Simulation summary

Compound  Space group  Theory  Result
Co<sub>2</sub>NiCu  R3m, no. 160  MACE-MPA-0 (machine-learned potential)  unit-cell volume (hexagonal axes) 134.5 Å³; number of atoms in the cell 12
Si  C2/m, no. 12  PET-OMat-S (machine-learned potential)  unit-cell volume (16 atoms) 339.8 Å³; volume per atom 21.23 Å³
AgBr  P42/mnm  DFT (PBEsol)  unit-cell volume (8 atoms) 242.9 Å³
Fe<sub>4</sub>Co<sub>5</sub>Ge<sub>2</sub>  P-4m2, no. 115  r2SCAN meta-GGA  unit-cell volume 133.5 Å³; number of atoms in the cell 11